DFT results

Task: estimate the r2SCAN result for the AlLaO6SrZr(10-14) surface in R3.
Answer: surface energy 1.37 J/m²

Q: What does r2SCAN give for the tetragonal Heusler FeRh2Sn(101) surface (top layer a half-occupied layer of Fe, then Rh)?
A: The surface energy is 1.88 J/m².

Q: What does r2SCAN give for the Be2CoIr(210) surface in Fm-3m?
A: The surface energy is 2.54 J/m².

Q: What does r2SCAN give for the (001) surface of SrSeO3 in P21/m (ending in O over Se)?
A: The surface energy is 0.33 J/m².

Q: What does r2SCAN give for the (111) surface of Cr3Ni7 in C2/m?
A: The surface energy is 2.55 J/m².

Q: What does r2SCAN give for the Mn3S8Ta2(100) surface in Pbam (top layer S, then Mn, S, S, Ta and S)?
A: The surface energy is 0.25 J/m².

Task: estimate the r2SCAN result for the (111) surface of Y6Al2N in Fm-3m.
Answer: surface energy 1.10 J/m²

Q: What does r2SCAN give for the (100) surface plane of ditantalum silicide (Ta2Si) in Pnma (top layer a half-occupied layer of Si, then Ta)?
A: The surface energy is 2.85 J/m².

Task: estimate the r2SCAN result for the MgRh5Sc4(101) surface in P4/mmm (top layer ScRh, then ScRh and MgRh).
Answer: surface energy 2.23 J/m²

Q: What does r2SCAN+rVV10 give for the CuNdTe2(011) surface in P21/c?
A: The surface energy is 0.49 J/m².

Task: estimate the r2SCAN result for the (010) surface of ZnGaAlAs2S in Pmn21.
Answer: surface energy 0.43 J/m²

Q: What does r2SCAN+rVV10 give for the Ge5Ir4(102) surface in P-4c2 (remark: may be polar)?
A: The surface energy is 1.97 J/m².

Q: What does RPBE give for the (-121) surface of DyPd7Au4 in P-1?
A: The surface energy is 0.89 J/m².

Q: What does r2SCAN give for the CaMnO6Si2(110) surface in C2/c?
A: The surface energy is 0.83 J/m².

Task: estimate the r2SCAN result for the (10-11) surface of YBi3O6 in R-3.
Answer: surface energy 0.45 J/m²

Q: What does r2SCAN give for the AsCaF2Sc(0001) surface in P63mc (remark: may be polar)?
A: The surface energy is 0.57 J/m².

Q: What does PBEsol give for the (11-20) surface plane of strontium metatantalate (SrTa2O6) in P-31m (5.3 Å slab)?
A: The surface energy is 0.78 J/m².

Task: estimate the r2SCAN result for the (116) surface of Ti4ZnGe7 in I-4m2.
Answer: surface energy 1.25 J/m²

Q: What does r2SCAN give for the (110) surface of GdLu3O6 in Ibca?
A: The surface energy is 1.40 J/m².

Q: What does r2SCAN+rVV10 give for the AlCo2Rh3S8(02-21) surface in R-3m?
A: The surface energy is 1.27 J/m².

Task: estimate the SG4 result for the CaInMg(10-10) surface in P-62m (6.9 Å slab) (remark: doubtful: it includes the strain energy of another functional's geometry).
Answer: surface energy 0.92 J/m²

Q: What does PBEsol give for the N8TiZn4Zr3(11-20) surface in P3m1?
A: The surface energy is 1.81 J/m².

Q: What does r2SCAN give for the As3Be2PSn2(001) surface in C2 (top layer a half-occupied layer of As, then Sn)?
A: The surface energy is 1.05 J/m².

Task: estimate the r2SCAN result for the B2 LuMg(110) surface.
Answer: surface energy 1.12 J/m²

Q: What does r2SCAN give for the BaBi6O20P4(010) surface in P-1 (top layer a half-occupied layer of O, then a half-occupied layer of O, P, a half-occupied layer of O and O)?
A: The surface energy is 0.82 J/m².

Q: What does r2SCAN give for the (001) surface of V3Ir2Pt in P4/mmm (ending in half a plane of Pt over V)?
A: The surface energy is 2.51 J/m².

Task: estimate the HSE06 result for the Nb5Ta2(110) surface in I4/mmm (9.3 Å slab) (remark: doubtful: it includes the strain energy of another functional's geometry).
Answer: surface energy 2.34 J/m²

Task: estimate the r2SCAN result for the AsRh15Y16(111) surface in Fm-3m.
Answer: surface energy 1.39 J/m²

Q: What does r2SCAN give for the (10-14) surface of CoAlO3 in R32 (no spin) (remark: may be polar)?
A: The surface energy is 2.55 J/m².

Task: estimate the r2SCAN result for the wurtzstannite Cu2GeMnSe4(110) surface (top layer MnSe, then CuSe).
Answer: surface energy 0.30 J/m²

Task: estimate the r2SCAN result for the (310) surface plane of strontium monoxide (SrO) in Pm-3m (remark: perhaps lowered by a distortion).
Answer: surface energy 0.69 J/m²

Q: What does r2SCAN give for the F4NO3RbTe(010) surface in P-1 (top layer F, then F and O)?
A: The surface energy is 0.11 J/m².